DFT results

Q: What does r2SCAN+rVV10 give for the (100) face of Ca1 Mg1 S2 (Fd-3m, #227)?
A: The surface ionization energy is 5.38 eV.

Task: estimate the HISS result for the (11-20) face of Co1 H6 Li1 Na2 (P-3m1, #164) (7.5 Å thick film).
Answer: surface ionization energy 6.69 eV

Q: What does r2SCAN+rVV10 give for the (010) face of C10H12Co2N2O10 (P2_1/c, #14) (outermost layer half a plane of H, subsurface half a plane of CN, half a plane of CH, half a plane of CH, H, half a plane of CN, H, C, O, O, half a plane of H and C, from the bulk band edges)?
A: The surface ionization energy is 5.04 eV.

Q: What does HSE06 give for the (0001) face of palmierite-type Sr3V2O8 (outermost layer Sr, subsurface 3 O, from the bulk band edges)?
A: The surface ionization energy is 5.37 eV.

Task: estimate the r2SCAN+D3(BJ) result for a sheet of ordered MoS0.5SeTe0.5 (Cm, #8) (2-layer stack) (remark: doubtful).
Answer: surface ionization energy 5.36 eV

Task: estimate the r²SCAN result for the (110) surface of MgSb2O6 (P42/mnm).
Answer: surface ionization energy 7.68 eV

Task: estimate the WC result for a (11-20) film of SrIn2SnO6 (about 11 Å thick (on the ordered crystal's own axes), with S for the outermost O).
Answer: ionization energy 6.36 eV

Q: What does r²SCAN give for the (10-1) face of K4Mo2O6S2·3H2O (C2/c, #15) (outermost layer half a plane of O, subsurface half a plane of H, half a plane of O, O, H, half a plane of H, MoO, H, half a plane of O and K, from the bulk band edges)?
A: The surface ionization energy is 7.40 eV.

Task: estimate the HSE06 result for the (101) face of S3 Y2 (Pnma, #62) (outermost layer S, subsurface S and YS, from the bulk band edges).
Answer: surface ionization energy 6.52 eV

Task: estimate the r²SCAN result for the (100) surface of Pb2MgWO6 (Fm-3m) (ending in half a plane of Pb2O2 over MgWO4, from the bulk band edges).
Answer: surface ionization energy 5.86 eV

Task: estimate the r²SCAN result for the (001) face of Ba1 F4 Pd1 (I4/mcm, #140) (outermost layer half a plane of Pd, subsurface 2 F, from the bulk band edges).
Answer: surface ionization energy 7.18 eV

Task: estimate the HSE06 result for the (110) surface of In2Si2O7 (Fd-3m) (ending in half a plane of InSi over 2 O, from the bulk band edges).
Answer: surface ionization energy 7.10 eV

Q: What does r²SCAN give for the (001) face of stannite Cu2HgSnSe4?
A: The surface ionization energy is 5.01 eV.

Task: estimate the r2SCAN+rVV10 result for the (102) face of ordered Cd0.5Zn0.5Se (I-42d, #122) (outermost layer Se, subsurface Cd2Zn2Se2, from the bulk band edges).
Answer: surface ionization energy 5.97 eV

Task: estimate the HSE06 result for the (210) face of oldhamite (CaS) (outermost layer CaS, subsurface CaS, from the bulk band edges).
Answer: surface ionization energy 5.47 eV

Q: What does HSE06 give for the (10-10) face of Ge3 Se2 Te1 (P3m1, #156) (outermost layer half a plane of GeTe, subsurface GeSe, from the bulk band edges)?
A: The surface ionization energy is 4.72 eV.

Task: estimate the r²SCAN result for the (110) surface of CsKHfMoN4 (P213).
Answer: surface ionization energy 3.19 eV

Q: What does r²SCAN give for the (21-30) surface of YInO3 (P63cm) (ending in In0.5O (out of YInO3) over half a plane of O, YIn0.5O (out of YInO), half a plane of O and YInO3, from the bulk band edges)?
A: The surface ionization energy is 5.92 eV.

Q: What does HSE06 give for the (100) face of C7H9BrCuN (C2/c, #15) (outermost layer 2 H, subsurface 2 H and 2 C, from the bulk band edges)?
A: The surface ionization energy is 5.02 eV.

Task: estimate the r2SCAN+U result for the (11-23) face of huntite-type LaFe3(BO3)4 (outermost layer O, subsurface half a plane of O, La (out of LaO), half a plane of B, half a plane of O, O, BO, half a plane of Fe, O (out of 3 O) and O, from the bulk band edges).
Answer: surface ionization energy 6.49 eV

Q: What does r²SCAN give for the (11-2) face of Ba1 Cr1 O8 P2 (C2/m, #12) (outermost layer O, subsurface O and 2 O, from the bulk band edges)?
A: The surface ionization energy is 7.37 eV.

Q: What does HSE06 give for the (111) face of double perovskite Ba2YTaO6 (Fm-3m, #225) (outermost layer half a plane of Y, subsurface BaO3, from the bulk band edges)?
A: The surface ionization energy is 3.73 eV.

Task: estimate the r2SCAN+rVV10 result for the (100) surface of Ga7AlSb8 (F-43m) (ending in half a plane of Ga over 4 Sb, from the bulk band edges).
Answer: surface ionization energy 4.50 eV

Task: estimate the r2SCAN+rVV10 result for the (001) face of Ba3 Ga1 Sb3 (Cmce, #64).
Answer: surface ionization energy 3.29 eV